Computed values

r²SCAN predicts that YFeC$_2$ (#9) has a states at the Fermi level of 0.11 per eV per atom.
r²SCAN predicts that Y2Ni3CuAl4 (P-4m2) has a states at the Fermi level of 0.69 per eV per atom.
r²SCAN predicts that Zr$_4$PdAu (#65) has a states at the Fermi level of 0.53 per eV per atom.
r²SCAN gives Ca2Cu4AuGe3 (P-4m2) a states at the Fermi level of 0.36 per eV per atom.
r²SCAN gives Ba4IrAu (I4/mcm) a states at the Fermi level of 0.50 per eV per atom.
r²SCAN gives NaAu$_2$Ga$_4$ (#62) a states at the Fermi level of 0.24 per eV per atom.
r²SCAN+rVV10 predicts that AuBiSb (#5) has a states at the Fermi level of 0.32 per eV per atom.
r²SCAN predicts that B$_6$C (#166) has a states at the Fermi level of 0.084 per eV per atom.
r²SCAN gives NbNiRhIn (#216) a states at the Fermi level of 0.78 per eV per atom.
r²SCAN predicts that NbNi$_2$B$_2$ (#139) has a states at the Fermi level of 0.42 per eV per atom.
r²SCAN+rVV10 gives RbBeTiSe3 (P21/m) a states at the Fermi level of 0.17 per eV per atom.
r²SCAN gives PdAgAuSn$_2$ (#129) a states at the Fermi level of 0.34 per eV per atom.